Calculations on NbTi₃Sb₂P₂ (P3m1) (under uniaxial strain of +1.5% in the [0001] direction) with DFT-r2SCAN yield a lattice constant a of 3.639 Å, a lattice constant c of 12.75 Å, a density of 6.153 g/cm³, a mean distance to the nearest neighbour of 2.545 Å, a shortest distance from P to its first shell of neighbours of 2.428 Å and a longest distance from P to its first shell of neighbours of 2.481 Å.
Calculations on ScNi₄ (C2/m) with DFT-r2SCAN yield a volume of 12.5 Å³ per atom.
Calculations on Ba₃Fe₂TiO₉ (P6₃mc) with r²SCAN+U shifted to the HSE06 gap yield a refractive index at 589 nm (across c) of 3.40 and a refractive index at 589 nm (along c) of 3.09.
Calculations on Tl₂ThTe₃ (C2/m) with r²SCAN+rVV10 yield an energy of formation of -0.93 eV per atom.
With DFT-r2SCAN, we obtain for A15 Mo₃Ge a density of 9.96 g/cm³, an energy above competing phases of -86 meV/atom, a cohesive energy of 5.34 eV/atom and a states at Fermi level of 0.46 per eV per atom. When it is measured, the density is 9.7 g/cm³ (cubic).
Calculations on La3MnPd12 (P4/mmm) with DFT-r2SCAN (remark: metallic, and in good metals electrons carry most of the heat) yield a bulk over shear modulus of 2.96, a longitudinal sound speed of 4.21 km/s, a transverse sound speed of 2.03 km/s, a mean sound speed of 2.28 km/s, a Debye temperature of 261 K and a minimum lattice thermal conductivity of 0.68 W/(m K).
Calculations on Sc3InS6 (I41/amd) with r²SCAN+rVV10 yield a shear modulus of 26 GPa and a Young's modulus of 70 GPa.
Calculations on a RuBe₂Si(100) slab (P4/mmm) with DFT-PBEsol yield a work function of 4.30 eV.
Calculations on ZrRh4Zn2Sn (P4/mmm) with DFT-r2SCAN yield a bulk modulus of 191 GPa.
Calculations on YInTe₃ (R3m) with DFT-HSE06 yield a computed least direct gap of 1.65 eV and a computed band gap with spin-orbit coupling of 0.41 eV.
With r²SCAN+U+rVV10, we obtain for ZnMnBr₄ (R3̄m) an energy of formation of -1.11 eV per atom.
Calculations on Sc₄GaN₃ (P6₃/mmc) with DFT-r2SCAN yield a shear modulus of 113 GPa and a Young's modulus of 271 GPa.
With DFT-r2SCAN, we obtain for ZrRhIrGa (I4̄m2) a mean interband ε2 from 800 to 2500 nm of 11.
Calculations on Hf6MnCo5 (Cmmm) with DFT-r2SCAN yield a states at the Fermi level of 0.47 per eV per atom.
Calculations on Tb on Cd's site in Cu2CdSiTeSe3 (Cm) (in the growth that favours it most) with r²SCAN with HSE06 band edges yield a formation energy with Fermi level at valence band top (charge +1) of 0.58 eV, a formation energy with Fermi level at valence band top (charge 0) of 1.94 eV and a formation energy with Fermi level at valence band top (charge -1) of 3.87 eV.
With DFT-HSE06, we obtain for Ag3BrI2 (Imm2) a volume of 34.5 Å³ per atom.
With DFT-r2SCAN, we obtain for Hf₂Se₃ (C2/c) a states at the Fermi level per eV per atom of its element (Hf 5d) of 0.79 and a states at the Fermi level per eV per atom of its element (Se 4p) of 0.12.
With r²SCAN+rVV10, we obtain for AlInAs₂(001) [zincblende (100)] with a TiAlN₂(001) [rock salt (100)] overlayer a shortest distance across of 2.62 Å and an interface dipole of -2.42 eV.
With r²SCAN+rVV10, we obtain for As2OS2 (P1) (at 300 K) a lattice thermal conductivity of 1.5 W/(m K), an isotopically pure lattice thermal conductivity of 1.5 W/(m K), a lattice thermal conductivity in 100 nm grains of 1.2 W/(m K), a lattice thermal diffusivity of 0.87 mm²/s, an isochoric heat capacity of 1.73 MJ/(m³ K) and a heat capacity weighted anharmonic linewidth percent of frequency of 2.6.
With DFT-r2SCAN, we obtain for Ti₃NiRh₂GaAl₂ (Amm2) a states at the Fermi level of 0.21 per eV per atom.
Calculations on InAl3P4 (P-43m) with DFT-HSE06 yield a computed band gap of 2.41 eV.
With DFT-r2SCAN, we obtain for Ni₄PdPt₃ (P4/mmm) a net moment of 0.60 μB per atom.
Calculations on C₁₀H₁₀N₂NaO₄ReS₂ (P1̄) with r²SCAN+rVV10 yield an electrons per atom (filled shells, Re 5d) of 5.0, a band centre from the valence band top (filled shells, Re 5d) of -3.49 eV, an electrons per atom (filled shells, C 2p) of 2.6, a band centre from the valence band top (filled shells, C 2p) of -5.37 eV, an electrons per atom (filled shells, O 2p) of 4.8 and a band centre from the valence band top (filled shells, O 2p) of -4.30 eV.
With DFT-HSE06, we obtain for LiTiRhGe (F4̄3m) (at the lattice parameters of LiHfRhGe) a computed smallest direct gap of 2.149 eV.
With G0W0 from r²SCAN (with r²SCAN's spin-orbit coupling added), we obtain for CdS2 (Pnnm) a computed least direct gap by G0W0 with spin-orbit coupling of 2.26 eV and a computed excess of the least direct gap over the band gap by G0W0 with spin-orbit coupling of 0.35 eV.
With DFT-r2SCAN, we obtain for chalcopyrite MgSnP₂ a volume of 25.0 Å³ per atom.
With DFT (LDA), we obtain for RbNbS₃ (Cm) a computed widest gap near the Fermi level of 0.881 eV and a computed gap between filled and empty levels of 0.881 eV.
With r²SCAN+rVV10, we obtain for an AgCSO₃F₃(101̄1) slab (R3̄) (terminated by F over O (out of AgO), F, C (out of CF), S, O, F (out of CF), O, Ag (out of AgO) and F) an outer atoms move out from slab middle (F) of -0.52 Å.
With DFT-r2SCAN, we obtain for Zr₄RuZn₃ (P4/mmm) a field gradient Vzz (Ru) of -2.71 ×10²¹ V/m², a field gradient's asymmetry (Ru) of 0.00, a quadrupole coupling size (Ru) of 30.1 MHz and a highest NQR line (Ru) of 9.04 MHz.
Calculations on Ba₃InRhO₆ (R3̄c) with r²SCAN shifted to the HSE06 gap yield a refractive index at long wavelengths of 2.13, an electronic permittivity of 4.55, a refractive index at 589 nm of 2.20, a birefringence at long wavelengths of 0.128, a birefringence at 589 nm of 0.152 and a Abbe number of 24.
With DFT-r2SCAN, we obtain for a Ca₃Ir₄Ge₄(110) slab (I4̄3m) (terminated by a half-occupied layer of Ca over Ge) an outer atoms move out from slab middle (Ca) of -0.34 Å.
Calculations on sulfur-site nitrogen in RbIn₅S₈ (C2/m) (atomic position 4i: 0.08, 0, 0.63) with DFT-HSE06 yield a transition level above valence band (+3/+2) of 0.62 eV, a transition level below conduction band (+3/+2) of 1.71 eV, a transition level above valence band (+2/+1) of 0.74 eV, a transition level below conduction band (+2/+1) of 1.59 eV, a transition level above valence band (+1/-1) of 1.38 eV and a transition level below conduction band (+1/-1) of 0.95 eV.